Computed values

## CoAs in Pnma
GGA-PBEsol results
volume of the conventional unit cell (Z = 4): 102.9 Å³

## Mg₂Cu₃Sb in No. 166
r²SCAN+D3(BJ)-ATM results
volume of the conventional unit cell (hexagonal axes): 288.9 Å³
number of formula units Z: 3
volume per atom: 16.05 Å³